DFT results

Within DFT (PBEsol), wurtzite aluminum antimonide is found to have a conventional cell volume (4 atoms) of 116.6 Å³.
AgAl7 (space group P4/mmm, No. 123) was studied in r2SCAN meta-GGA, where its conventional cell volume (8 atoms) equals 129.3 Å³.
Within r2SCAN meta-GGA, Sr4Ti3GeO12 (space group P4/mmm, No. 123) is found to have a conventional cell volume (Z = 1) of 234.0 Å³ and a volume per atom of 11.70 Å³.
ZnPt3O6 (space group Cmmm) was studied in r2SCAN meta-GGA, where its conventional cell volume (Z = 2) equals 224.2 Å³ and its volume per atom equals 11.21 Å³.
A15 trimolybdenum silicide (space group Pm-3n, No. 223) was studied in DFT (PBEsol), where its conventional cell volume equals 115.2 Å³ and its number of formula units Z equals 2.
ZrRuV (space group P-62m) was studied in r2SCAN meta-GGA, where its conventional cell volume (9 atoms) equals 150.6 Å³.
Mo2TaVSe8 (space group Pmm2, No. 25) was studied in HSE06+D3(BJ) (remark: doubtful), where its conventional cell volume (Z = 1) equals 230.7 Å³.
Ga5AlSb3As3 (space group P3m1, No. 156) was studied in revPBE0, where its conventional cell volume (12 atoms) equals 313.9 Å³.